Simulation summary

Calculations on ordered CuI₀.₂₅Br₀.₅Cl₀.₂₅ (Pm) with r2SCAN+rVV10 yield a shear modulus of 12 GPa and a Young's modulus of 33 GPa.

With PBE, we obtain for IrHoB₂ (Pnma) a shear modulus of 105 GPa and a Young's modulus of 268 GPa.